Calculated properties

compound, space group, method, result
zirconium monotelluride, #129, r²SCAN+D3(BJ), cell volume (4 atoms) 100.2 Å³
BeHgGeS₄, #82, HSE, cell volume 294.9 Å³; number of atoms in the cell 14; volume per atom 21.07 Å³
CuAu-ordered CuInTe2, P-4m2, GGA-PBEsol, unit cell volume 118.6 Å³; number of atoms in the cell 4
MgNb2O4, Pnnm, r²SCAN, cell volume V 156.1 Å³; number of atoms in the cell 14